Computed values

HfZrO4 in Pc, monoclinic | r²SCAN | unit cell volume (12 atoms): 135.1 Å³ | volume per atom: 11.26 Å³
GeSiTe3 in P-1, triclinic | r2SCAN+rVV10 | unit-cell volume (40 atoms): 1381 Å³